First-principles data

MnCu7 [Fm-3m]
functional: DFT-PBEsol
plasma energy (carriers by spin, each): 3.2 eV
states at Fermi level (carriers by spin, each): 0.18 per eV per atom
electron phonon coupling lambda (carriers by spin, each): 0.14
transport electron phonon coupling (carriers by spin, each): 0.15

YCo2Si2 [I4/mmm]
functional: DFT-r2SCAN
plasma energy: 4.1 eV
root mean square Fermi speed: 0.47 ×10⁶ m/s
coupling weighted logarithmic mean phonon energy: 27 meV
coupling weighted root mean square phonon energy: 32 meV
lambda times mean square phonon energy: 180 meV²
phonon energy below which half of lambda lies: 26 meV

Pd5InS [P4/mmm]
functional: DFT-r2SCAN
plasma energy (a): 3.1 eV
plasma energy (c): 3.4 eV

Y2CoGa8 [P4/mmm]
functional: DFT-r2SCAN
plasma energy (a): 5.8 eV
plasma energy (c): 3.2 eV

Rb2Au3 [Immm]
functional: PBEsol + SOC
plasma energy (a): 4.3 eV
plasma energy (b): 4.7 eV
plasma energy (c): 2.1 eV

Sc3Se2S2 [C2/m]
functional: DFT-r2SCAN
plasma energy: 3.1 eV
root mean square Fermi speed: 0.53 ×10⁶ m/s
coupling weighted logarithmic mean phonon energy: 22 meV
coupling weighted root mean square phonon energy: 26 meV
lambda times mean square phonon energy: 150 meV²
phonon energy below which half of lambda lies: 24 meV

ZrTc2 [P63/mmc]
functional: DFT-r2SCAN
plasma energy (a): 3.9 eV
plasma energy (c): 4.2 eV

cubic SrCoO3
functional: DFT-PBEsol
plasma energy (carriers by spin, majority): 3.5 eV
states at Fermi level (carriers by spin, majority): 0.082 per eV per atom
electron phonon coupling lambda (carriers by spin, majority): 0.37
transport electron phonon coupling (carriers by spin, majority): 0.52
plasma energy (carriers by spin, minority): 3.3 eV
states at Fermi level (carriers by spin, minority): 0.53 per eV per atom

Fe15Co [Pm-3m]
functional: DFT-PBEsol
plasma energy (carriers by spin, majority): 4.1 eV
states at Fermi level (carriers by spin, majority): 0.71 per eV per atom
electron phonon coupling lambda (carriers by spin, majority): 0.31
transport electron phonon coupling (carriers by spin, majority): 0.32
plasma energy (carriers by spin, minority): 3.4 eV
states at Fermi level (carriers by spin, minority): 0.26 per eV per atom

GdRu2Ge2 [I4/mmm]
functional: DFT-PBEsol
plasma energy (carriers by spin, majority): 3.3 eV
states at Fermi level (carriers by spin, majority): 0.29 per eV per atom
electron phonon coupling lambda (carriers by spin, majority): 0.32
transport electron phonon coupling (carriers by spin, majority): 0.36
plasma energy (carriers by spin, minority): 2.6 eV
states at Fermi level (carriers by spin, minority): 0.31 per eV per atom

NiPo [P63/mmc]
functional: DFT-r2SCAN
plasma energy (a): 6.1 eV
plasma energy (c): 6.7 eV

Y3Zn11 [Immm]
functional: DFT-r2SCAN
plasma energy (a): 5.2 eV
plasma energy (b): 3.6 eV
plasma energy (c): 3.7 eV